Calculated properties

r2SCAN meta-GGA predicts that AlSrSi2 (space group No. 62) has an electrons per atom (filled shells, Al 3p) of 2.1, a band centre from the Fermi level (filled shells, Al 3p) of -4.93 eV, an electrons per atom (filled shells, Si 3p) of 3.2 and a band centre from the Fermi level (filled shells, Si 3p) of -3.39 eV.

HSE06+SOC gives holes in Bi2Ca2Se5 (space group No. 164) a Seebeck coefficient at 600 K (doping 1e+18 per cm³) of 500 μV/K, a Seebeck coefficient at 600 K (doping 1e+19 per cm³) of 306 μV/K and a Seebeck coefficient at 600 K (doping 1e+20 per cm³) of 127 μV/K.

DFT (PBEsol) predicts that Zn5AuCa6 (space group No. 65) (remark: without LO-TO splitting) has a highest zone-center phonon frequency of 206 cm-1.

r²SCAN+U predicts that CeCsBr4 (space group No. 63) has a nearest neighbours (Ce–Br) of 2.83 Å and a nearest neighbours (Cs–Br) of 3.66 Å.

r²SCAN+rVV10 gives TiHgK2S4 (space group No. 82) an energy above hull of 70 meV/atom, a cohesive energy of 3.67 eV/atom, a density of 3.48 g/cm³ and a formation energy with spin-orbit coupling of -1.194 eV/atom.

r²SCAN shifted to the HSE06 gap predicts that MgSrGe2O6 (space group No. 15) has a refractive index at 589 nm (at 17° from c) of 1.75, a refractive index at 589 nm (along b) of 1.77 and a refractive index at 589 nm (at 33° from a) of 1.79.

r2SCAN meta-GGA gives Al2Fe3Si4 (space group No. 63) a shear modulus of 125 GPa and a Young's modulus of 308 GPa.

r²SCAN+rVV10 with HSE06 band edges gives a film of Pm-3m Ni3Si(100) on P21/c HfO2(10-1) (remark: this method failed a lab check: a barrier's change between two metals on one substrate) an electron barrier of 2.30 eV and a hole barrier of 3.36 eV.

HSE06+SOC gives AgBSe2 (space group No. 2) a undoped conductivity over relaxation time (best conducting, 900 K) of 0.00040 ×10¹⁸ per Ω m s, a undoped conductivity over relaxation time (second, 900 K) of 0.00021 ×10¹⁸ per Ω m s and a undoped conductivity over relaxation time (third, 900 K) of 7.1e-05 ×10¹⁸ per Ω m s.

HSEsol gives NbPdGe (space group Pnma) a volume of 15.4 Å³/atom.

evGW0@r²SCAN predicts that a 2D form of gray As (space group No. 166) (2 layers) has a theoretical smallest direct gap of 2.782 eV. Experimentally, bulk As (black arsenic, Cmce) has a band gap of 0.3 eV (direct, bulk).

GW (G0W0@r²SCAN) gives C2H2N2S2 (space group Pbca) (at 3 GPa) (remark: doubtful: the cells may differ in a second way, such as a distortion that only some of them made, so their differences needn't come from the stated change) a theoretical band gap of 4.63 eV.